MgTiZnIn (No. 47) by r2SCAN → magnesium electric field gradient (V_zz) 1.17 ×10²¹ V/m², EFG asymmetry parameter η at the Mg site 0.39, magnitude of e²qQ/h at the Mg site 5.62 MHz, highest Mg NQR frequency 1.64 MHz, titanium electric field gradient (V_zz) -0.62 ×10²¹ V/m², EFG asymmetry parameter η at the Ti site 0.97
Ni2V4O9 (Cc) by r2SCAN → maximum atomic magnetic moment μ_max 1.55 Bohr magnetons, saturation magnetization 0.16 T, energy advantage of parallel spin alignment over the best alternative arrangement -42 meV per magnetic atom
TiTa3O6 (R-3), (21-34) surface, ending in TiTa3O6 over TiTa3O6, from the bulk band edges by r²SCAN+U → valence band maximum below the vacuum level 3.8 eV
Hf6CoPd2 (No. 38), (010) face, 13.7 Å film by PBEsol → vacuum work function 4.3 eV
Zr6Sn2C5 (P-3m1) by r2SCAN → magnetization M 0.0 Bohr magnetons per atom
K2CdBr2Cl2 (C2/m), -2.25% biaxial strain in the (001) plane by MS0 → mean atomic volume 30 Å^3/atom
Al2SeO6 (No. 58) by r2SCAN → aluminum phonon band centre 418 cm-1, selenium phonon band centre 350 cm-1, oxygen phonon band centre 538 cm-1
CeOs4P12 (Im-3) by r2SCAN → electron effective mass 4.70 m0
Ca2Fe7O11 (No. 12) by r²SCAN+U → density ρ 5.03 g/cm^3, energy above the lowest-energy combination of other phases 13 meV atom⁻¹
Cu4ZrTe4 (No. 121) by r²SCAN+rVV10 → electron effective mass 0.82 m0
BiInAl2Se6 (No. 15) by r²SCAN + spin-orbit coupling → valence-band spin-splitting energy 0.00 meV, valence-band spin-splitting coefficient α 0.00 eV Å, CB spin splitting 0.00 meV, conduction band spin splitting parameter α_c 0.00 eV Å
AgHgAsS3 (Cc) by r2SCAN → E_nonpolar − E_polar 131 meV atom⁻¹
Ta2NbMoB4 (No. 38), (102) face, Ta termination above 2 B and Mo by r2SCAN → vacuum work function 4.4 eV
Sr2Zn3F10 (No. 12) by r2SCAN → mean atomic volume 13 Å^3/atom
ordered InP0.4Sb0.6 (No. 160) by r2SCAN → formation energy per atom -0.2 eV/atom
Ti2AlB6 (No. 191) by the RPA on formation and cohesion (on r²SCAN's orbitals) → atomisation energy per atom within the random phase approximation (RPA) 5.79 eV/atom
Gd2Hg (No. 139) by r²SCAN+rVV10 → elongation of the equilibrium morphology 1, flatness of the equilibrium crystal shape 1.079, mean surface energy of the equilibrium morphology 1.16 J/m², formation energy E_f of 5 nm NPs -0.177 eV/atom, degree of sphericity of the equilibrium crystal habit 0.95
Ho2FeGa8 (No. 123) by r2SCAN → formation energy per atom -0.4 eV/atom
Ti2Cr (Cmcm), at 4 GPa by PBEsol → mean atomic volume 14 Å^3/atom
B2CS (No. 122), phosphorus at the carbon position (P_C) by HSE06 → (+1/0) CTL above the VBM 2.15 eV, (+1/0) CTL below the CBM 0.07 eV
CdBeS2 (No. 122) by r2SCAN → Cd 4d PDOS per atom integrated over occupied states 10, mean energy of the filled cadmium 4d states measured from the valence band edge -7.60 eV, S 3p PDOS per atom integrated over occupied states 4.8, mean energy of the filled sulfur 3p states measured from the valence band edge -2.29 eV
Pt3Al7 (Im-3m) by r2SCAN → 11 component of the elastic stiffness tensor in Voigt notation 251 GPa, 12 component of the elastic stiffness tensor in Voigt notation 83.0 GPa, 44 component of the elastic stiffness tensor in Voigt notation 56.9 GPa
ScPtAu2 (No. 99) by r2SCAN → electronic density of states at the Fermi level N(E_F) 0.26 per eV per atom
Mg2TaN3 (No. 15), positive charge carriers (holes) by r²SCAN + spin-orbit coupling → absolute Seebeck coefficient S(T = 300 K) at doping level N = 1e+18 cm⁻³ 449 uV/K, absolute Seebeck coefficient S(T = 300 K) at doping level N = 1e+19 cm⁻³ 255 uV/K, absolute Seebeck coefficient S(T = 300 K) at doping level N = 1e+20 cm⁻³ 95 uV/K, absolute Seebeck coefficient S(T = 300 K) at doping level N = 1e+21 cm⁻³ 29 uV/K